r²SCAN gives hexagonal YZn₅(101̄0) (#191) (YZn termination above Zn and, on the other side, Zn termination above 2 Zn) an averaged surface energy E_surf of 1.33 J/m^2 and a mean tensile surface stress averaged over in-plane directions of 1.0 N/m.
r²SCAN predicts that tetragonal PdNiSn₄(101) (#123) (14.6 Å thick film) has a density of states within about 0.2 eV of the Fermi energy of 0.420 states/eV per atom.
GGA-PBEsol gives rhombohedral ordered In₀.₅Ga₀.₅As₀.₂₅Sb₀.₇₅ (#166) (using the In₂Ga₂PSb₃ cell parameters) (remark: doubtful) a density of states within about 0.2 eV of the Fermi energy of 0.512 states/eV per atom.
N12 gives Pt4Se7Te (P3m1) a density of states within about 0.4 eV of the Fermi energy of 0.309 states/eV per atom.
r2SCAN+rVV10 gives amorphous C-H (49 at.% H, balance C, 1.536 g/cm3) (remark: a learned potential made the glass; this method failed its lab check; its conductivities tend to be low) a κ_AF at 600 K of 0.903 W/m-K.
r2SCAN+rVV10 predicts that monoclinic ordered AgTe₀.₅SeS₀.₅ (#9) has a d_NN(Te–S) of 2.42 Å, a d_NN(Te–Se) of 2.57 Å, a d_NN(Ag–S) of 2.64 Å and a d_NN(Ag–Se) of 2.64 Å.
r2SCAN+rVV10 and r2SCAN gives monoclinic SnC₂O₄ (#15) a Fröhlich coupling constant α for electrons of 7.35, a dimensionless Fröhlich hole–phonon coupling constant of 6.12 and a mean polar LO phonon energy of 38 meV.
r2SCAN with HSE06 band edges gives the point defect Mn_Mg in bridgmanite (MgSiO₃) (#62) an emission linewidth at room temperature for electron capture by the +1 charge state of 0.89 eV.
r²SCAN predicts that monoclinic La₂ZnSn (#11) has a DOS(E_F) of 0.63 per eV per atom.
r²SCAN gives hexagonal Nd₃CuGeS₇ (#173) (absolute temperature 300 K) a phonon frequency at which cumulative κ_lat reaches 50% of the total of 39 cm^-1 and a phonon frequency at which cumulative κ_lat reaches 90% of the total of 75 cm^-1.
r²SCAN predicts that CaSn2O2(PO4)2 (Fddd) has a single-crystal elastic constant C44 of 54.3 GPa, a single-crystal elastic constant C55 of 50.1 GPa and a single-crystal elastic constant C66 of 90.5 GPa.
r²SCAN gives the pentatantalum trisilicide/6H-SiC(0001̄) metal-semiconductor junction an interfacial energy σ of 2.59 J/m^2.
BEEF-vdW predicts that the point defect v_Ta[0] in cubic TaWCr₂ (#225) (32-atom supercell, elemental reference states) has a formation energy of 4.7 eV.
HSE06 + spin-orbit coupling predicts that conduction-band electrons in rhombohedral ordered Cd₀.₅Zn₀.₅Se (#160) has an absolute Seebeck coefficient S(T = 300 K) at doping level N = 1e+18 cm⁻³ of -230 μV K⁻¹, an absolute Seebeck coefficient S(T = 300 K) at doping level N = 1e+19 cm⁻³ of -80 μV K⁻¹ and an absolute Seebeck coefficient S(T = 300 K) at doping level N = 1e+20 cm⁻³ of -22 μV K⁻¹.
r2SCAN+rVV10 predicts that monoclinic C₃H₂AgN₃O₂ (#14) has a single-crystal elastic constant C46 of 1.2 GPa.
r²SCAN predicts that orthorhombic La₄GaC (#36) has an atomic volume of 29 A^3/atom.
r²SCAN gives Cr₂AlC MAX phase (#194) (remark: without LO-TO splitting) a highest-frequency Γ mode without LO–TO splitting of 661 cm^-1.
HSE06 + spin-orbit coupling gives tetragonal KAg₂SbS₄ (#121) a S_a (undoped, 600 K) of -339 μV K⁻¹, a S_a (undoped, 900 K) of -229 μV K⁻¹, a thermopower S (undoped, c direction, 600 K) of -570 μV K⁻¹ and a thermopower S (undoped, c direction, 900 K) of -392 μV K⁻¹.
r2SCAN+rVV10 with HSE06 band edges predicts that Pnma Pt3Ge2(100) on C2/c SrSiO3(11-1) (remark: this method failed a lab check: a barrier's change between two metals on one substrate) has a Schottky barrier to the conduction band of 2.10 eV and a Schottky barrier to the valence band of 4.36 eV.
r²SCAN gives Ti5Zn2Al (I4/mmm) a bulk modulus B_0 of 114 GPa.
r²SCAN gives orthorhombic TiGeO₄ (#65) (absolute temperature 300 K) a 50% thermal conductivity accumulation frequency at 100 nm grain size of 179 cm^-1 and a 90% thermal conductivity accumulation frequency at 100 nm grain size of 370 cm^-1.
r²SCAN gives C14 ZrFe₂ a saturation magnetic polarisation J_s of 0.95 T and a spin polarization at E_F of 14 %. When ZrFe2 (C15, Fd-3m) is measured, the saturation moment per atom is 1.07 μB.
r²SCAN gives the (110) surface of Nd2Pt2O7 (Fd-3m) (ending in 2 O over NdPt and, on the other side, ending in NdPtO3 over 2 O) an averaged surface energy E_surf of 1.62 J/m^2 and a mean tensile surface stress averaged over in-plane directions of -1.5 N/m.
r2SCAN+rVV10 predicts that monoclinic Rb₈At₃Br₄ (#12) has a d_NN(Rb–Br) of 3.46 Å and a d_NN(Rb–At) of 3.58 Å.